{"compound": "Ge5SeS4", "space_group": "No. 12", "method": "r²SCAN", "Ge 4s orbital occupancy per atom": 1.9, "DOS-weighted average of E − EF over occupied Ge 4s states [eV]": -7.70, "Ge 4p orbital occupancy per atom": 1.8, "Se 4p orbital occupancy per atom": 4.4, "DOS-weighted average of E − EF over occupied Se 4p states [eV]": -4.20, "S 3p orbital occupancy per atom": 4.5}
{"compound": "Pb2Co25", "space_group": "No. 139", "system": "middle dopant pair", "method": "PBEsol+DMFT", "long-time d-shell moment in the paramagnet (maximum over sites) [μ_B]": 1.088, "highest instantaneous on-site magnetic moment of the d electrons [μ_B]": 1.732}
{"compound": "SrSi2-type barium disilicide", "method": "r²SCAN", "computed band gap [eV]": 0.18, "measured": "BaSi2 (orthorhombic BaSi2 type, Pnma): band gap = 1.3 eV (300 K, indirect)"}
{"compound": "Sn2CuAs3", "space_group": "No. 9", "system": "at a temperature of 300 K", "method": "r2SCAN+rVV10", "remark": "metallic, and in good metals electrons carry most of the heat; the lattice part leaves out scattering by electrons, so may be too high", "lattice thermal conductivity (kL) [W m⁻¹ K⁻¹]": 12, "monoisotopic lattice thermal conductivity [W m⁻¹ K⁻¹]": 12, "lattice thermal conductivity at a grain size of 100 nm [W m⁻¹ K⁻¹]": 4.9, "lattice component of thermal diffusivity [mm²/s]": 7.6, "volumetric heat capacity at constant volume [MJ/(m³ K)]": 1.56, "Cv-weighted anharmonic phonon linewidth as % of frequency": 1.2}
{"compound": "Rh2CuO6", "space_group": "No. 31", "method": "r²SCAN", "VB1–VB2 splitting in the spin channel of the VBM [eV]": 0.00}
{"compound": "vanadium pentafluoride (VF5)", "space_group": "No. 62", "method": "r2SCAN+rVV10", "formation energy relative to the convex hull [meV/atom]": 10, "cohesion energy [eV per atom]": 4.50, "crystallographic density Dx [g/cm^3]": 2.96}
{"compound": "film of cubic Au(111) on monoclinic NiPS3(001)", "method": "r2SCAN+rVV10", "remark": "this method failed a lab check: work of separation", "work of separation (WoS) [J m-2]": 0.511}
{"compound": "inverse spinel nickel aluminum oxide", "space_group": "No. 74", "method": "r2SCAN+U and HSE06", "highest polar LO phonon frequency [cm-1]": 870}